Simulation summary

At the r2SCAN+rVV10 level, glassy silicon-carbon (17 at.% Si and 83 at.% C, density 2.318 g/cm³) (remark: a learned potential made the glass) shows a Young's modulus E of 223.526 GPa, a mean coordination number ⟨r⟩ of 3.253, an average nearest-neighbor bond length of 1.635 angstrom, a ΔE_f of 0.550 eV atom⁻¹ and a pressure of -4.113 GPa.
At the r2SCAN+rVV10 level, glassy silicon-carbon (85 at.% Si and 15 at.% C, density 2.412 g/cm³) (remark: a learned potential made the glass) shows a Young's modulus E of 135.076 GPa, an average nearest-neighbor bond length of 2.238 angstrom, a ΔE_f of 0.264 eV atom⁻¹ and a pressure of -2.507 GPa.
At the r²SCAN level, Cr23C6 [Fm-3m] shows an elastic modulus of 255 GPa.
At the r2SCAN+rVV10 level, glassy silicon-nitrogen (56 at.% Si and 44 at.% N, density 2.384 g/cm³) (remark: a learned potential made the glass) shows a Young's modulus E of 161.579 GPa, a mean coordination number ⟨r⟩ of 3.510, an average nearest-neighbor bond length of 1.920 angstrom, a ΔE_f of -0.677 eV atom⁻¹ and a pressure of -4.959 GPa.
According to r2SCAN+rVV10, glassy CH (atomic ratio C:H = 53:47, density 1.947 g/cm³) (remark: a learned potential made the glass) has a Young's modulus E of 156.878 GPa, a mean coordination number ⟨r⟩ of 3.539, an average nearest-neighbor bond length of 1.485 angstrom, a ΔE_f of 0.129 eV atom⁻¹ and a pressure of 13.769 GPa.
According to r2SCAN+rVV10, glassy Si4N3H3 (density 2.287 g/cm³) (remark: a learned potential made the glass) has a Young's modulus E of 109.298 GPa, an average nearest-neighbor bond length of 1.859 angstrom, a ΔE_f of -0.519 eV atom⁻¹ and a pressure of 1.588 GPa.